Calculated properties

Task: estimate the r²SCAN result for SrCu5 (space group F-43m).
Answer: density of electronic states g(E) within roughly 0.2 eV on either side of the Fermi level 0.563 states/eV per atom

Task: estimate the r²SCAN result for a (101̄0) slab of hexagonal Y₃CoAl₃Sn₂ intermetallic (space group P6̄2m) (6.2 Å film) (remark: doubtful).
Answer: density of electronic states g(E) within roughly 0.2 eV on either side of the Fermi level 0.674 states/eV per atom

Task: estimate the HSE12s result for cubic cadmium lanthanum oxide CdLa₃O (space group Pm3̄m) (+1% uniaxial strain along [110]) (remark: doubtful).
Answer: density of electronic states g(E) within roughly 0.2 eV on either side of the Fermi level 0.572 states/eV per atom

Q: What does r²SCAN give for trigonal Sb₂NaTe₄ (space group P3m1)?
A: The density of electronic states g(E) within roughly 0.2 eV on either side of the Fermi level is 0.451 states/eV per atom.

Q: What does HLE17 give for rhombohedral calcium technetium fluoride CaTcF₆ (space group R3̄) (remark: doubtful: the average over energy may be far from the value at the Fermi level itself, and can even change the other way)?
A: The density of electronic states g(E) within roughly 0.2 eV on either side of the Fermi level is 2.014 states/eV per atom.

Task: estimate the MGGAC result for hexagonal LaFe₂Sn intermetallic (space group P6₃/mmc) (on the lattice of LaFe2Ge).
Answer: density of electronic states g(E) within roughly 0.2 eV on either side of the Fermi level 0.866 states/eV per atom, spin polarization around the Fermi energy -35.13 % and largest local spin magnetic moment μ_spin 2.221 μ_B

Q: What does r²SCAN give for Heusler Ni₂CuSn (+0.75% uniaxial strain along [001])?
A: The density of electronic states g(E) within roughly 0.2 eV on either side of the Fermi level is 0.519 states/eV per atom, the mean Fermi velocity ⟨vF⟩ is 6.472 10⁵ m/s, the strain energy per atom is 0.039 meV atom⁻¹ and the uniaxial stress (+ tensile, − compressive) is 0.081 GPa.

Task: estimate the r²SCAN result for a (110) slab of tetragonal niobium tungsten chromium carbide Nb₂WCrC₂ (space group P4mm) (4.4 Å film) (remark: doubtful).
Answer: density of electronic states g(E) within roughly 0.2 eV on either side of the Fermi level 0.598 states/eV per atom